Computed values

Task: estimate the r²SCAN result for Ta3Ge2 (space group P4/mbm, #127).
Answer: absorption of a small sphere in water (400 to 700 nm) 15 μm²/μm³ and absorption of a small sphere in water (700 to 1350 nm) 4.6 μm²/μm³

Q: What does r²SCAN give for Ca2MgAl (space group Fm-3m, #225)?
A: The absorption of a small sphere in water (400 to 700 nm) is 21 μm²/μm³ and the absorption of a small sphere in water (700 to 1350 nm) is 8.6 μm²/μm³.